First-principles data

Formula, Symmetry, Functional, Result
gamma-MoC, P-6m2, GGA-PBEsol, volume of the unit cell 20.27 Å³; number of atoms in the cell 2
Fe₂Co, P6̄m2, r²SCAN, conventional cell volume (Z = 2) 59.31 Å³